Computed values

Within DFT-r2SCAN, NaLaScSbO6 (Pc) is found to have a phononic thermal conductivity κph parallel to the crystallographic a axis at 300 K from the BTE at the r2SCAN level of 3.55 W/(m·K), a lattice contribution to the thermal conductivity along b at 300 K (Boltzmann transport, r2SCAN meta-GGA) of 3.33 W/(m·K), a lattice thermal conductivity along the c axis at 300 K (BTE, r2SCAN) of 3.64 W/(m·K), a Λ50 at 300 K (phonon BTE, r2SCAN) of 46.8 nm, a direction-averaged phonon thermal conductivity of the isotopically pure crystal at 300 K from the Boltzmann transport equation with r2SCAN of 3.51 W/(m·K) and a Γ_4ph/Γ_total of heat-carrying phonons at 300 K (r2SCAN, BTE) of 6.8 %.

Within r²SCAN+rVV10, LiSr2AlGe2 (Ibam) (remark: without scattering by electrons; metallic, and in good metals electrons carry most of the heat; the lattice part leaves out scattering by electrons, so may be too high) is found to have a phononic thermal conductivity κph parallel to the crystallographic a axis at 300 K from the BTE at the r2SCAN level of 4.44 W/(m·K), a lattice contribution to the thermal conductivity along b at 300 K (Boltzmann transport, r2SCAN meta-GGA) of 3.08 W/(m·K), a lattice thermal conductivity along the c axis at 300 K (BTE, r2SCAN) of 4.76 W/(m·K), a direction-averaged phonon thermal conductivity of the isotopically pure crystal at 300 K from the Boltzmann transport equation with r2SCAN of 4.27 W/(m·K) and a lattice thermal conductivity along the most conductive direction at 300 K (BTE, r2SCAN) of 4.76 W/(m·K).